First-principles data

We ran r2SCAN+rVV10 on CuTa4S8 (space group P-1) and found that its states at Fermi level with spin-orbit coupling is 0.40 per eV per atom and its cohesive energy with spin-orbit coupling is 5.78 eV/atom. We ran DFT (r2SCAN) on Pd8Au2Ge (space group C2/m) and found that its states at Fermi level with spin-orbit coupling is 0.63 per eV per atom. When Co3NiSb12 (space group R-3) is calculated with DFT (r2SCAN), the states at Fermi level with spin-orbit coupling is 0.30 per eV per atom. When Sc4Pt2AgAu (space group R-3m) is calculated with DFT (r2SCAN), the states at Fermi level with spin-orbit coupling is 0.61 per eV per atom. When FrYCuS3 (space group Cmcm) is calculated with r2SCAN+rVV10, the states at Fermi level with spin-orbit coupling is 0.36 per eV per atom. When Bi5Ir2O12 (space group C2/m) is calculated with DFT (r2SCAN), the states at Fermi level with spin-orbit coupling is 0.31 per eV per atom. We ran DFT (r2SCAN) on Mg3Pd4Sb (space group R-3m) and found that its states at Fermi level with spin-orbit coupling is 0.26 per eV per atom. We ran DFT (r2SCAN) on Pd5GaBi (space group P4/mmm) and found that its states at Fermi level with spin-orbit coupling is 0.19 per eV per atom.